Simulation summary

Q: What does r²SCAN+rVV10 give for AuCs2Br [P4/mmm]?
A: The hole effective mass m_h* in the (001) plane is 0.60 m₀ and the hole eff. mass (c direction) is 0.80 m₀.

Q: What does r²SCAN+rVV10 give for Na2N8H27P3 [P21/m]?
A: The hole effective mass along the b axis is 1.6 m₀ and the m_h* at 9° from [101] is 14 m₀.

Task: estimate the r²SCAN+rVV10 result for C26H16CuN4O4 [P-1].
Answer: hole effective mass along [1−10] 19 m₀

Q: What does r²SCAN give for SrCuSe2O6 [C2/c]?
A: The hole effective mass along the b axis is 26 m₀.

Q: What does r²SCAN give for LiCa2ScSe4 [P2/m]?
A: The hole effective mass along the b axis is 0.57 m₀, the a-axis hole effective mass is 0.72 m₀ and the hole effective mass perpendicular to the ab plane is 1.4 m₀.

Q: What does r²SCAN give for ScCm2TaO7 [Imma]?
A: The a-axis hole effective mass is 5.8 m₀, the hole eff. mass (c direction) is 6.6 m₀ and the hole effective mass along the b axis is 9.1 m₀.

Task: estimate the r²SCAN+rVV10 result for C6H18SSi2 [C2/c].
Answer: hole eff. mass (c direction) 3.0 m₀ and hole effective mass along the b axis 31 m₀

Q: What does r²SCAN give for KPO2NH [R-3]?
A: The hole effective mass m_h* in the (001) plane is 40 m₀ and the hole eff. mass (c direction) is 19 m₀.

Task: estimate the r²SCAN+U result for IrInFeO6 [P-31c].
Answer: hole effective mass m_h* in the (001) plane 3.4 m₀ and hole eff. mass (c direction) 2.9 m₀

Task: estimate the r²SCAN+rVV10 result for NpCa2Cs3Se6 [C2/m].
Answer: a-axis hole effective mass 2.1 m₀ and hole effective mass along the b axis 40 m₀

Q: What does r²SCAN+rVV10 give for CuFrCl2 [Cmcm]?
A: The a-axis hole effective mass is 1.9 m₀, the hole effective mass along the b axis is 12 m₀ and the hole eff. mass (c direction) is 38 m₀.

Q: What does r²SCAN give for Ag5Na3F8 [R-3m]?
A: The hole effective mass m_h* in the (001) plane is 1.5 m₀ and the hole eff. mass (c direction) is 1.4 m₀.

Q: What does r²SCAN+rVV10 give for C13H10Cl5NO [P-1]?
A: The effective mass of holes at 2° to the b-axis is 8.8 m₀ and the hole effective mass m_h* at 6° from [001] is 46 m₀.

Task: estimate the r²SCAN result for HfCa3Si2O9 [P21/c].
Answer: hole effective mass at 23° from the a* axis 3.0 m₀, m_h* at 12° from [10−1] 9.3 m₀ and hole effective mass along the b axis 9.4 m₀

Task: estimate the r²SCAN result for BaPtCm2O5 [P4/mbm].
Answer: hole effective mass m_h* in the (001) plane 5.1 m₀ and hole eff. mass (c direction) 6.3 m₀

Task: estimate the r²SCAN+rVV10 result for NpCsSiS4 [P-1].
Answer: effective mass of holes at 2° to the b-axis 42 m₀